Calculations on trigonal CsNaMoCl$_6$ [P312] (biaxially strained by +2.4% in the (0001) plane) with PBEsol yield a lowest q = 0 optical phonon frequency ν$_{opt}$ (minus sign if imaginary) of 15.81 cm⁻¹.
Calculations on cubic Fe$_{11}$Si$_5$ [Pm$\bar{3}$m] with r2SCAN (remark: the magnetic order is undecided) yield a total magnetic moment per atom of 0.99 μB/atom.